Simulation summary

At the r²SCAN+rVV10 level, CuAl5S8 in F-43m shows a volume of the unit cell of 977.2 Å³ and a number of atoms in the cell of 56.